[r2SCAN+rVV10] tetragonal RbNaIn₂Br₈ [I4̄m2]: In–Br nearest-neighbor distance = 2.51 Å, Na–Br nearest-neighbor distance = 3.24 Å, Rb–Br nearest-neighbor distance = 3.34 Å